Calculated properties

## Gd4Si3O12 (R3)
r2SCAN+U ΔSCF, scaled to measurement results
Ce³⁺ 4f→5d_1 excitation energy: 3.78 eV
photon energy of Ce(III) 5d-4f luminescence: 3.46 eV